Calculated properties

## Na<sub>2</sub>MoO<sub>4</sub> in P-1
r2SCAN meta-GGA results
elastic shear modulus: 10 GPa
Young's modulus (Y): 26 GPa